spinel MgGa2O4 [Fd-3m] (at 300 K) was studied in r2SCAN, where its phonon thermal conductivity equals 22 W/(m K), its lattice thermal conductivity κ_pure of isotopically pure material equals 23 W/(m K), its phonon thermal conductivity for a grain size of 100 nm equals 9.7 W/(m K), its phonon thermal diffusivity equals 7.6 mm²/s, its volumetric heat capacity at constant volume equals 2.95 MJ/(m³ K) and its anharmonic linewidth/frequency (heat-capacity-weighted, %) equals 1.4. In experiments on it, the thermal conductivity is 16.26 W/(m K) (spinel, single crystal, 298 K).